Computed values

- YGeSe in P4/nmm: r2SCAN absorption of a small sphere in water (400 to 700 nm) 24 μm²/μm³, absorption of a small sphere in water (700 to 1350 nm) 4.4 μm²/μm³